First-principles data

According to r2SCAN+U, delafossite silver ferrite (No. 166) has a smallest energy separation to the next band among states near the valence band maximum of 0.00 eV, a lowest hole effective mass in any crystal direction of 1.69 m₀, a maximum eigenvalue of the hole effective-mass tensor of 1.80 m₀ and an energy separation between the highest and second-highest valence bands at the VBM k-point of 0.24 eV. At the r2SCAN+D4 level, Ga4GeSiS4 (R3m) shows a smallest energy separation to the next band among states near the valence band maximum of 0.00 eV, a lowest hole effective mass in any crystal direction of 0.27 m₀, an energy separation between the highest and second-highest valence bands at the VBM k-point of 0.00 eV and a hole effective mass averaged in the layer plane of 0.27 m₀.